[DFT (r2SCAN)] Fe3Co4Ge2 [P-3m1]: unit-cell volume = 104.5 Å³, number of formula units Z = 1
[PBEsol+D3(BJ)] vacancy-ordered double perovskite Rb2SnCl6: unit cell volume = 949.8 Å³, number of atoms in the cell = 36, volume per atom = 26.38 Å³
[r²SCAN+U] BaCoSiO4 [R3]: unit cell volume (hexagonal axes) = 341.7 Å³, number of atoms in the cell = 21
[EAM (force field)] TaW3 [Immm]: volume of the unit cell (8 atoms) = 130.4 Å³
[mBEEF] YMoN3 [Cmcm]: unit cell volume = 272.2 Å³, number of atoms in the cell = 20
[DFT (PBEsol)] GaAl6P7 [R3m]: unit cell volume (hexagonal axes) = 857.6 Å³, number of formula units Z = 3, volume per atom = 20.42 Å³
[GFN1-xTB (tight binding)] ordered In0.25Al0.75P0.75Sb0.25 [R3m]: unit cell volume (hexagonal axes, 24 atoms) = 554.5 Å³, volume per atom = 23.11 Å³
[WC] SnGe [P-3m1]: volume of the conventional unit cell = 114.6 Å³, number of formula units Z = 2
[PET-MAD-S 1.6 (machine-learned potential)] BaMg2AsBi [P3m1]: unit cell volume (Z = 1) = 152.8 Å³
[DFT (r2SCAN)] Cs3CuNiO5 [C2/m]: cell volume V (Z = 4) = 938.4 Å³, volume per atom = 23.46 Å³
[MACE-MPA-0 (machine-learned potential)] AsSeO [I4/mmm]: unit-cell volume = 204.5 Å³, number of atoms in the cell = 12
[DFT (PBEsol)] Ce2GaSb4As [I4mm]: unit cell volume (Z = 2) = 378.5 Å³
[r²SCAN+rVV10] InSb2Se3S3 [Cm]: volume of the unit cell (18 atoms) = 446.9 Å³, volume per atom = 24.83 Å³
[hybrid DFT (HSE06)] SrYMg4Pd2 [Amm2]: unit cell volume = 376.4 Å³, number of formula units Z = 2, volume per atom = 23.52 Å³
[DFT (PBEsol)] Os6BSi2 [P-62m]: cell volume (Z = 1) = 113.2 Å³
[DFT (r2SCAN)] Ti3AlCo4 [Im-3m]: cell volume = 205.3 Å³, number of atoms in the cell = 16
[DFT (r2SCAN)] orthorhombic Y2Mo3O12 [Pbcn]: conventional cell volume = 1418 Å³, number of atoms in the cell = 68
[DFT (r2SCAN)] Zr5Pb3 [P63/mcm]: unit-cell volume = 378.1 Å³, number of atoms in the cell = 16
[DFT (PBEsol)] Pb3Zn2S4Se [R3m]: volume of the unit cell (hexagonal axes) = 662.2 Å³, number of atoms in the cell = 30
[r²SCAN+rVV10] ordered Ge0.875Sn0.125 [P3m1]: unit cell volume = 192.4 Å³, number of atoms in the cell = 8
[PBEsol+D3(BJ)] AuCdI3 [C2/m]: cell volume V = 617.0 Å³, number of formula units Z = 4
[r²SCAN+rVV10] Cu3AsP [P-3m1]: unit cell volume = 598.0 Å³, number of formula units Z = 8
[DFT (r2SCAN)] ReAlSi [P4/mmm]: volume of the unit cell (6 atoms) = 80.70 Å³
[PET-MAD-S 1.6 (machine-learned potential)] Ga4PN3 [P-43m]: unit cell volume (Z = 1) = 107.0 Å³, volume per atom = 13.38 Å³